Simulation summary

crystal; symmetry; system; observed; method; remark; result
AgCuCdSiS₄; I4̄, no. 82; point defect Li_{Cd}; -; r2SCAN with HSE06 band edges; -; "(0/−) charge transition level above the VBM 0.15 eV; (0/−) charge transition level below the CBM 1.97 eV"
alpha-Ga2O3; R-3c; C on O's site; -; r2SCAN with HSE06 band edges; -; "(3+/2+) charge transition level above the VBM 2.45 eV; (3+/2+) charge transition level below the CBM 2.17 eV; (−/2−) charge transition level above the VBM 3.99 eV; (−/2−) charge transition level below the CBM 0.64 eV"
ordered Cd₀.₇₅Zn₀.₂₅Se; P4̄3m, no. 215; point defect Se_{Zn}; -; DFT-HSE06; -; "(2+/+) charge transition level above the VBM 0.23 eV; (2+/+) charge transition level below the CBM 1.47 eV; (+/0) charge transition level above the VBM 0.47 eV; (+/0) charge transition level below the CBM 1.23 eV"
Li4GeO4; Cmcm; Cl on O's site, site 8f at 0 0.2 0.51; -; DFT-HSE06; further charges may be stable; "(+/−) charge transition level above the VBM 4.48 eV; (+/−) charge transition level below the CBM 1.71 eV"
NiAs-type MgTe; -; point defect Hᵢ; -; DFT-HSE06; -; "(+/−) charge transition level above the VBM 1.34 eV; (+/−) charge transition level below the CBM 0.17 eV"
ZnAlAsSe; R3m, no. 160; point defect Se_{As}; -; DFT-HSE06; -; "(+/0) charge transition level above the VBM 2.40 eV; (+/0) charge transition level below the CBM 0.02 eV"
sapphire (Al₂O₃); -; point defect Mg_{Al}; Al2O3 (sapphire, R-3c): defect level above the valence band = 0.7 eV (single crystal, for Mg, 220 to 300 K, acceptor, thermal energy to free trapped hole, compensated crystals after UV excitation, thermal recombination kinetics); r2SCAN with HSE06 band edges; further charges may be stable; "(0/−) charge transition level above the VBM 1.60 eV; (0/−) charge transition level below the CBM 6.49 eV"
keutschite (AgCu₂AsS₄); -; point defect As_{Cu}; -; r2SCAN with HSE06 band edges; -; "(0/2−) charge transition level above the VBM 0.89 eV; (0/2−) charge transition level below the CBM 0.31 eV"
ZnInAlO₄; Cmcm, no. 63; point defect Sn_{In}; -; DD-RSH-CAM; -; "(+/0) charge transition level above the VBM 4.85 eV; (+/0) charge transition level below the CBM 0.03 eV"
ordered Cd₀.₂Zn₀.₈Se; I4̄m2, no. 119; point defect Se_{Cd}; -; r2SCAN with HSE06 band edges; -; "(2+/+) charge transition level above the VBM 0.07 eV; (2+/+) charge transition level below the CBM 2.04 eV; (+/0) charge transition level above the VBM 0.49 eV; (+/0) charge transition level below the CBM 1.62 eV; (0/−) charge transition level above the VBM 1.70 eV; (0/−) charge transition level below the CBM 0.41 eV"
zinc-blende InP; -; (Be_{In} + Mg_{In}) complex; -; DFT-HSE06; -; "(0/2−) charge transition level above the VBM 0.30 eV; (0/2−) charge transition level below the CBM 1.05 eV"
SnS₂; Fd3̄m, no. 227; point defect v_{S}; -; DFT-HSE06; further charges may be stable; "(2+/0) charge transition level above the VBM 1.61 eV; (2+/0) charge transition level below the CBM 0.46 eV"
LiAlSi₂O₆; C2/c, no. 15; point defect Al_{Li}; -; r2SCAN with HSE06 band edges; -; "(2−/4−) charge transition level above the VBM 7.05 eV; (2−/4−) charge transition level below the CBM 0.49 eV"
tetragonal SiS₂; I4̄2d, no. 122; point defect Si_{S}; -; DFT-HSE06; further charges may be stable; "(4+/2+) charge transition level above the VBM 0.45 eV; (4+/2+) charge transition level below the CBM 3.75 eV; (2+/+) charge transition level above the VBM 1.10 eV; (2+/+) charge transition level below the CBM 3.10 eV; (+/0) charge transition level above the VBM 1.47 eV; (+/0) charge transition level below the CBM 2.73 eV"
β-SeO₂; Pmc2₁, no. 26; point defect Hᵢ; -; DFT-HSE06; "further charges may be stable; The perfect crystal gains by a distortion that a defect or a carrier set off in another calculation, so it is probably unstable at 0 K, and these numbers are for the undistorted form"; "(+/−) charge transition level above the VBM 3.33 eV; (+/−) charge transition level below the CBM 1.86 eV"
chalcopyrite CdSiSb₂; -; point defect Ni_{Cd}; -; r2SCAN+rVV10 with HSE06 band edges; -; "(0/−) charge transition level above the VBM 0.29 eV; (0/−) charge transition level below the CBM 0.65 eV; (−/2−) charge transition level above the VBM 0.72 eV; (−/2−) charge transition level below the CBM 0.22 eV"
Y₂OS₂; P2₁/c, no. 14; point defect S_{O}; -; DFT-HSE06; -; "(2+/0) charge transition level above the VBM 0.74 eV; (2+/0) charge transition level below the CBM 2.84 eV"
Mg6SeS5; C2/m; Cl on S's site, site 4g at 0 0.33 0; -; DFT-HSE06; -; "(+/0) charge transition level above the VBM 3.52 eV; (+/0) charge transition level below the CBM 0.02 eV"
ZrCoBi; F-43m; Te on Bi's site; -; DFT-HSE06; further charges may be stable; "(+/0) charge transition level above the VBM 1.29 eV; (+/0) charge transition level below the CBM 0.03 eV"
ZnInGaO₄; Cmcm, no. 63; point defect In_{Zn}; -; r2SCAN with HSE06 band edges; further charges may be stable; "(+/0) charge transition level above the VBM 2.72 eV; (+/0) charge transition level below the CBM 0.02 eV"
Ca₂B₆O₁₁; P2₁/c, no. 14; point defect F_{O}, 4e site (0.07, 0.2, 0.15); -; r2SCAN with HSE06 band edges; -; "(+/−) charge transition level above the VBM 5.27 eV; (+/−) charge transition level below the CBM 2.25 eV"
Mg2Ti3O8; P63mc; Mg vacancy, site 2b at 1/3 2/3 0; -; r2SCAN with HSE06 band edges; -; "(4+/3+) charge transition level above the VBM 0.87 eV; (4+/3+) charge transition level below the CBM 3.52 eV; (3+/2+) charge transition level above the VBM 1.31 eV; (3+/2+) charge transition level below the CBM 3.08 eV; (2+/2−) charge transition level above the VBM 1.47 eV; (2+/2−) charge transition level below the CBM 2.92 eV"
wurtzite BeO; P6₃mc, no. 186; point defect Hᵢ; -; DFT-HSE06; -; "(+/−) charge transition level above the VBM 5.28 eV; (+/−) charge transition level below the CBM 4.29 eV"
BiGaTeO₆; P312, no. 149; point defect Eu_{Bi}; -; r2SCAN with HSE06 band edges; "further charges may be stable; Its formation energy is below zero at every Fermi level, so either the crystal takes up this defect in bulk, or a competing phase that would limit it isn't listed"; "(0/−) charge transition level above the VBM 2.37 eV; (0/−) charge transition level below the CBM 1.21 eV; (−/3−) charge transition level above the VBM 2.92 eV; (−/3−) charge transition level below the CBM 0.67 eV"